DFT results

* tetragonal Ir3RhY2Si4 (space group P-4m2): r2SCAN ε_2^inter(0.5 eV) 45, ε_2^inter(0.75 eV) 34, ε_2^inter(1 eV) 44, ε_2^inter(1.25 eV) 33, ε_2^inter(1.5 eV) 21, ε_2^inter(2 eV) 15
* tetragonal niobium-germanium (space group I-4): r2SCAN avg. Bader charge (Nb) 0.48 e, avg. Bader charge (Ge) -1.45 e
* trigonal Ga2Rb2As2O7 (space group P-3m1): r2SCAN formation energy per atom -1.84 eV per atom
* IrPt2Zn4 (space group Cmmm): r2SCAN number of electrons in occupied 5d states per Ir atom 8.6, E_F-referenced center of mass of the occupied Ir 5d partial DOS -2.15 eV, number of electrons in occupied 5d states per Pt atom 9.3, E_F-referenced center of mass of the occupied Pt 5d partial DOS -3.67 eV, number of electrons in occupied 3d states per Zn atom 10, E_F-referenced center of mass of the occupied Zn 3d partial DOS -7.26 eV
* Ag6AuZn5 (space group Immm): r2SCAN silver 4d density of states at the Fermi energy per eV per silver atom 0.040, gold 5d density of states at the Fermi energy per eV per gold atom 0.060, zinc 3d density of states at the Fermi energy per eV per zinc atom 0.005
* tetragonal ZnNi3Ca2As4 (space group P-4m2): r2SCAN free-carrier plasma energy without interband screening 3.66 eV, minimum unscreened ħω_p over polarizations 2.56 eV, lowest plasmon frequency 16.59 eV, quasi-static Q_LSPR (−ε_1/ε_2) at 633 nm 0.01, solar-weighted absorptance of an optically thick sample 48 %, visible light transmission (VLT) through a 10 nm film 50 %
* trigonal ZnNi2 (space group P-3m1): r2SCAN L* 82, colour parameter a* 0.00, colour coordinate b* 8, chroma (C*_ab) 8
* orthorhombic VRb2Cl3F (space group Immm): r2SCAN+U+rVV10 electron effective mass m_n* (density of states) 4.7 m_e, electron effective density of states (Nc) at 300 K 2.5e+20 cm^-3, gap to the next-higher conduction band in the same spin channel 0.48 eV, effective mass of holes 33 m_e, DOS effective mass m*_DOS (holes) 21 m_e, N_V (300 K) 2.4e+21 cm^-3
* monoclinic rhodium silicide (space group P21/c): r2SCAN with spin–orbit coupling (remark: The undoped crystal's own electrons and holes change the coefficient by 10 μV/K or more up to 10²⁰ per cm³ at 300 K, up to 10²¹ at 600 K and up to 10²¹ at 900 K, and the second set's often at heavier doping and lower temperature too. Those values, of which some even have their sign reversed, hang on the overlap, and on giving electrons and holes the same relaxation time. HSE06 gives these bands no gap) Seebeck coefficient S of the undoped material at 300 K along the principal axis of lowest conductivity 20 μV K⁻¹, Seebeck coefficient S of the undoped material at 600 K along the principal axis of lowest conductivity 17 μV K⁻¹, Seebeck coefficient S of the undoped material at 900 K along the principal axis of lowest conductivity -37 μV K⁻¹
* Pb3Sn2S4Se (space group R3m), -0.8% biaxial strain in the (0001) plane: HISS theoretical minimum direct band gap 0.438 eV
* TaW2Ru (space group F-43m): r2SCAN+rVV10 formation energy per atom -0.05 eV per atom
* monoclinic HgSn2Pb3Te6 (space group Pm), As substitutional on Te (As_Te) (next to 5 Pb and 1 Sn), substitution level 1/12: PBEsol substitution energy E_sub 0.88 eV